Simulation summary

Within r2SCAN+rVV10, SnIn2O4 (P-3) is found to have a total spin moment of 0.00 μB per formula unit.

Within r2SCAN+rVV10, Ca7Zn4Ga4 (Imm2) is found to have a magnetic moment of 0.00 μB per formula unit.

Within PBEsol+SOC, AlInMn (P42/mmc) (remark: not the ground state) is found to have a net magnetic moment of 1.58 μB per formula unit.

Within LDA, VReS2Se2 (P-6m2) is found to have a net magnetic moment of 0.00 μB/formula unit.

Ce2AcUO8 (Pmmm) was studied in r2SCAN+U, where its net moment m per formula unit equals 0.00 Bohr magnetons.

Ni5PtCo2 (P4/mmm) was studied in PBE (remark: another spin order may be lower), where its magnetic moment equals 7.07 μB per formula unit.

MnVF4 (P2) was studied in r2SCAN+U, where its net magnetic moment equals 0.00 μB per formula unit.

Within PBEsol, HfRuN2 (P4/mmm) is found to have a magnetic moment of 0.39 μB/formula unit.

Within r2SCAN, Zr7B3 (P-3m1) is found to have a net magnetic moment of 0.00 μB/formula unit.

Within r2SCANh, Zr16Pb15AgO48 (R3) is found to have a magnetic moment of 0.00 μB/formula unit.

Within r2SCAN, CoCr3Te6 (P-31m) is found to have a magnetic moment per formula unit of 9.18 μB.

Within r2SCAN, Mn3Fe2Ge (P2/c) is found to have a magnetic moment of 0.00 μB per formula unit.